formula & space group & method & result \\
\hline
V-Fe-Co compound V$_6$Fe$_5$Co & No. 71 & r2SCAN meta-GGA & Co local moment -1.33 μB \\
Ca$_2$YSbO$_6$ & No. 146 & r2SCAN shifted to the HSE06 gap & refractive index n (λ → ∞) 1.86; ion-clamped dielectric constant 3.44; index of refraction n for 589 nm light 1.88; optical anisotropy Δn in the long-wavelength limit 0.025; refractive-index anisotropy at 589 nm 0.025; ν$_d$ 46 \\